| formula | symmetry | method | result |
|---|---|---|---|
| NiAl8 | I4/mmm | r2SCAN | unscreened Drude ħω_p 8.26 eV; lowest of the three principal unscreened plasma energies 7.81 eV; lowest volume plasmon energy Ep 16.39 eV; −ε1/ε2 at 633 nm 1.0; solar-weighted absorptance of an optically thick sample 18 %; visible light transmission (VLT) through a 10 nm film 11 % |
| YLaPTe | R3m | r²SCAN+rVV10 | unscreened Drude ħω_p 2.86 eV; lowest of the three principal unscreened plasma energies 0.99 eV; lowest volume plasmon energy Ep 0.93 eV; interband absorption edge 0.95 eV; width of the transparency window above the plasmon 0.02 eV; solar-weighted absorptance of an optically thick sample 66 % |
| Sn4Ni3 | C2/m | r2SCAN | unscreened Drude ħω_p 4.89 eV; lowest of the three principal unscreened plasma energies 3.54 eV; lowest volume plasmon energy Ep 15.33 eV; −ε1/ε2 at 633 nm 0.06; solar-weighted absorptance of an optically thick sample 40 %; visible light transmission (VLT) through a 10 nm film 22 % |
| NiAs-type MoN | P6_3/mmc | r2SCAN | unscreened Drude ħω_p 8.22 eV; lowest of the three principal unscreened plasma energies 6.64 eV; lowest volume plasmon energy Ep 13.07 eV; −ε1/ε2 at 633 nm 0.18; solar-weighted absorptance of an optically thick sample 30 %; visible light transmission (VLT) through a 10 nm film 29 % |
| LaTe3 | Cmcm | r²SCAN+rVV10 | unscreened Drude ħω_p 5.79 eV; lowest of the three principal unscreened plasma energies 0.58 eV; lowest volume plasmon energy Ep 15.66 eV; −ε1/ε2 at 633 nm 0.80; solar-weighted absorptance of an optically thick sample 43 % |
| Ga2AgS4 | P-42m | r2SCAN | unscreened Drude ħω_p 2.48 eV; lowest of the three principal unscreened plasma energies 1.08 eV; lowest volume plasmon energy Ep 1.47 eV; width of the transparency window above the plasmon 0.00 eV; solar-weighted absorptance of an optically thick sample 76 %; visible light transmission (VLT) through a 10 nm film 87 % |
| AlZn3 | Pmmm | r2SCAN | unscreened Drude ħω_p 11.20 eV; lowest of the three principal unscreened plasma energies 10.84 eV; lowest volume plasmon energy Ep 13.28 eV; −ε1/ε2 at 633 nm 3.0; solar-weighted absorptance of an optically thick sample 10 %; visible light transmission (VLT) through a 10 nm film 18 % |
| Cs2PtHg | P-3m1 | r2SCAN | unscreened Drude ħω_p 2.92 eV; lowest of the three principal unscreened plasma energies 1.38 eV; lowest volume plasmon energy Ep 5.45 eV; solar-weighted absorptance of an optically thick sample 62 %; visible light transmission (VLT) through a 10 nm film 67 %; bandwidth of hyperbolic dispersion 0.52 eV |
| Sc2La3S7 | C2/m | r2SCAN | unscreened Drude ħω_p 1.87 eV; lowest of the three principal unscreened plasma energies 0.70 eV; lowest volume plasmon energy Ep 1.04 eV; interband absorption edge 2.61 eV; width of the transparency window above the plasmon 1.57 eV; solar-weighted absorptance of an optically thick sample 77 % |
| AlPd2Y | P6_3/mmc | r2SCAN | unscreened Drude ħω_p 5.18 eV; lowest of the three principal unscreened plasma energies 4.27 eV; lowest volume plasmon energy Ep 13.02 eV; −ε1/ε2 at 633 nm 0.97; solar-weighted absorptance of an optically thick sample 35 %; visible light transmission (VLT) through a 10 nm film 54 % |
| Ir2RuLa6Br3 | C2/m | r²SCAN+rVV10 | unscreened Drude ħω_p 2.44 eV; lowest of the three principal unscreened plasma energies 0.78 eV; lowest volume plasmon energy Ep 10.37 eV; solar-weighted absorptance of an optically thick sample 60 %; visible light transmission (VLT) through a 10 nm film 46 %; bandwidth of hyperbolic dispersion 0.06 eV |
| Fe2Pd2Pt | Immm | r2SCAN | unscreened Drude ħω_p 6.05 eV; lowest of the three principal unscreened plasma energies 5.23 eV; solar-weighted absorptance of an optically thick sample 36 %; visible light transmission (VLT) through a 10 nm film 15 %; bandwidth of hyperbolic dispersion 0.00 eV; ⟨ε2^inter⟩ (800–2500 nm) 28 |
| Ni3Al9Si | P63/mmc | r2SCAN | unscreened Drude ħω_p 4.74 eV; lowest of the three principal unscreened plasma energies 4.48 eV; lowest volume plasmon energy Ep 17.89 eV; −ε1/ε2 at 633 nm 0.61; solar-weighted absorptance of an optically thick sample 25 %; visible light transmission (VLT) through a 10 nm film 13 % |
| Zr5PtZn4 | P4/mmm | r2SCAN | unscreened Drude ħω_p 2.89 eV; lowest of the three principal unscreened plasma energies 1.99 eV; lowest volume plasmon energy Ep 15.10 eV; solar-weighted absorptance of an optically thick sample 43 %; visible light transmission (VLT) through a 10 nm film 20 %; bandwidth of hyperbolic dispersion 0.00 eV |
| Ag2Cs3Br7 | I4/mmm | r²SCAN+rVV10 | unscreened Drude ħω_p 2.29 eV; lowest of the three principal unscreened plasma energies 0.23 eV; lowest volume plasmon energy Ep 1.68 eV; width of the transparency window above the plasmon 0.00 eV; solar-weighted absorptance of an optically thick sample 70 %; visible light transmission (VLT) through a 10 nm film 91 % |
| Al4Ga4Mg3 | Immm | r2SCAN | unscreened Drude ħω_p 5.74 eV; lowest of the three principal unscreened plasma energies 5.05 eV; lowest volume plasmon energy Ep 14.05 eV; −ε1/ε2 at 633 nm 0.41; solar-weighted absorptance of an optically thick sample 26 %; visible light transmission (VLT) through a 10 nm film 10 % |
| Al3Cu2Ca | Cmcm | r2SCAN | unscreened Drude ħω_p 3.22 eV; lowest of the three principal unscreened plasma energies 2.29 eV; lowest volume plasmon energy Ep 13.50 eV; solar-weighted absorptance of an optically thick sample 41 %; visible light transmission (VLT) through a 10 nm film 14 %; bandwidth of hyperbolic dispersion 0.00 eV |
| CaNiAl4 | Pmma | r2SCAN | unscreened Drude ħω_p 3.32 eV; lowest of the three principal unscreened plasma energies 3.16 eV; lowest volume plasmon energy Ep 14.69 eV; solar-weighted absorptance of an optically thick sample 40 %; visible light transmission (VLT) through a 10 nm film 12 %; bandwidth of hyperbolic dispersion 0.00 eV |
| YCo2SnC | Cmcm | r2SCAN | unscreened Drude ħω_p 3.02 eV; lowest of the three principal unscreened plasma energies 2.64 eV; lowest volume plasmon energy Ep 16.34 eV; solar-weighted absorptance of an optically thick sample 49 %; visible light transmission (VLT) through a 10 nm film 26 %; bandwidth of hyperbolic dispersion 0.00 eV |
| GaAg2PdSc4 | R-3m | r2SCAN | unscreened Drude ħω_p 4.48 eV; lowest of the three principal unscreened plasma energies 4.12 eV; lowest volume plasmon energy Ep 11.99 eV; −ε1/ε2 at 633 nm 0.03; solar-weighted absorptance of an optically thick sample 45 %; visible light transmission (VLT) through a 10 nm film 41 % |
| AlGa5Ir6 | Immm | r2SCAN | unscreened Drude ħω_p 4.74 eV; lowest of the three principal unscreened plasma energies 4.64 eV; lowest volume plasmon energy Ep 19.88 eV; solar-weighted absorptance of an optically thick sample 47 %; visible light transmission (VLT) through a 10 nm film 30 %; bandwidth of hyperbolic dispersion 0.00 eV |
| Li6Mg3Tl | P21/m | r2SCAN | unscreened Drude ħω_p 5.27 eV; lowest of the three principal unscreened plasma energies 4.73 eV; lowest volume plasmon energy Ep 10.05 eV; −ε1/ε2 at 633 nm 1.2; solar-weighted absorptance of an optically thick sample 21 %; visible light transmission (VLT) through a 10 nm film 32 % |
| IrCu2Cs2O6 | R-3m | r²SCAN+U | unscreened Drude ħω_p 2.02 eV; lowest of the three principal unscreened plasma energies 0.51 eV; lowest volume plasmon energy Ep 2.81 eV; width of the transparency window above the plasmon 0.00 eV; solar-weighted absorptance of an optically thick sample 57 %; visible light transmission (VLT) through a 10 nm film 67 % |
| Sr2PdCu3As4 | P-4m2 | r2SCAN | unscreened Drude ħω_p 4.34 eV; lowest of the three principal unscreened plasma energies 3.01 eV; lowest volume plasmon energy Ep 14.57 eV; −ε1/ε2 at 633 nm 0.47; solar-weighted absorptance of an optically thick sample 43 %; visible light transmission (VLT) through a 10 nm film 58 % |
| AgY2 | Cmcm | r2SCAN | unscreened Drude ħω_p 3.22 eV; lowest of the three principal unscreened plasma energies 2.30 eV; lowest volume plasmon energy Ep 11.23 eV; −ε1/ε2 at 633 nm 0.11; solar-weighted absorptance of an optically thick sample 42 %; visible light transmission (VLT) through a 10 nm film 31 % |
| Ag3SrBa | Cmcm | r2SCAN | unscreened Drude ħω_p 3.71 eV; lowest of the three principal unscreened plasma energies 3.21 eV; lowest volume plasmon energy Ep 4.25 eV; width of the transparency window above the plasmon 0.00 eV; −ε1/ε2 at 633 nm 0.68; solar-weighted absorptance of an optically thick sample 38 % |
| AuAgPt | C2/m | r2SCAN | unscreened Drude ħω_p 5.77 eV; lowest of the three principal unscreened plasma energies 5.28 eV; lowest volume plasmon energy Ep 23.02 eV; −ε1/ε2 at 633 nm 0.33; solar-weighted absorptance of an optically thick sample 36 %; visible light transmission (VLT) through a 10 nm film 25 % |
| Sc4RhCu3 | Pmmm | r2SCAN | unscreened Drude ħω_p 5.07 eV; lowest of the three principal unscreened plasma energies 5.00 eV; lowest volume plasmon energy Ep 13.37 eV; −ε1/ε2 at 633 nm 0.43; solar-weighted absorptance of an optically thick sample 41 %; visible light transmission (VLT) through a 10 nm film 49 % |
| NbPd6Cu5 | Cmmm | r2SCAN | unscreened Drude ħω_p 4.04 eV; lowest of the three principal unscreened plasma energies 3.15 eV; −ε1/ε2 at 633 nm 0.12; solar-weighted absorptance of an optically thick sample 36 %; visible light transmission (VLT) through a 10 nm film 13 %; bandwidth of hyperbolic dispersion 0.00 eV |
| In6Pt4Ca | P-6m2 | r2SCAN | unscreened Drude ħω_p 5.04 eV; lowest of the three principal unscreened plasma energies 4.00 eV; lowest volume plasmon energy Ep 11.78 eV; −ε1/ε2 at 633 nm 0.86; solar-weighted absorptance of an optically thick sample 30 %; visible light transmission (VLT) through a 10 nm film 32 % |
| PtRhLa2Ge4 | Amm2 | r2SCAN | unscreened Drude ħω_p 4.45 eV; lowest of the three principal unscreened plasma energies 2.47 eV; lowest volume plasmon energy Ep 13.28 eV; solar-weighted absorptance of an optically thick sample 45 %; visible light transmission (VLT) through a 10 nm film 31 %; bandwidth of hyperbolic dispersion 0.00 eV |
| BaCaAu4 | P6/mmm | r2SCAN | unscreened Drude ħω_p 4.54 eV; lowest of the three principal unscreened plasma energies 3.09 eV; lowest volume plasmon energy Ep 7.65 eV; −ε1/ε2 at 633 nm 0.08; solar-weighted absorptance of an optically thick sample 47 %; visible light transmission (VLT) through a 10 nm film 39 % |